Crystal & Symmetry & System & observed & Functional & Remark & Result \\
\hline
Si$_{7}$C$_{8}$P & F$\bar{4}$3m, #216 & - & - & r2SCAN & - & mass per unit volume 3.30 g cm⁻³; formation energy ΔE$_{cp}$ relative to the most competing phases 86 meV atom⁻¹; cohesive energy of the solid 6.24 eV per atom; density of states at the Fermi level 0.09 per eV per atom \\
CoS$_{2}$O$_{6}$F$_{2}$ & P$\bar{3}$, #147 & - & - & HSE06 & - & calculated VBM–CBM gap 4.9 eV \\
YGaAl2N4 & Pmm2 & +2.4% uniaxial strain along [010] & - & PBEsol & - & volume 12 A^3/atom \\
aluminum oxide Al$_{2}$O$_{3}$ & Pnnm, #58 & - & Al2O3 (hR10, R-3c): band gap = 8.7 eV (ceramic, >99% purity); Al2O3 (phase not stated): band gap = 8.8 eV (approximate) & HSE06 & - & calculated direct gap E$_{g}$^dir 5.22 eV; calculated band gap with SOC 5.22 eV \\
TiFe2Co5 & I4/mmm & - & - & r2SCAN & - & avg. Bader vol. (Ti) 9.2 Å³; avg. Bader vol. (Fe) 10.9 Å³; avg. Bader vol. (Co) 12.6 Å³ \\
IrSbP & P2$_{1}$/c, #14 & N incorporated on the P sublattice, in the growth limit that most favours this defect & - & r2SCAN with HSE06 band edges & - & energy of formation for net charge 0 with the electron chemical potential at the VBM 2.96 eV; energy of formation for net charge -2 with the electron chemical potential at the VBM 5.98 eV \\
Tl$_{3}$ScSb$_{2}$S$_{6}$ & C2/m, #12 & - & - & r2SCAN+rVV10 shifted to the HSE06 gap & - & static index of refraction (electronic only) 3.51; electronic dielectric constant 12.3; index of refraction at 589 nm 4.59; zero-frequency electronic birefringence Δn(0) 0.048; optical birefringence at 589 nm 0.138; direct-transition absorption onset at α = 1 × 10⁴ cm⁻¹ 1.60 eV \\
Ti-Zn-Al compound TiZnAl & P6$_{3}$/mmc, #194 & -1% [1$\bar{1}$00] uniaxial strain & - & r2SCAN & doubtful & electronic density of states near the Fermi level (within about 0.2 eV) 0.478 states/eV per atom \\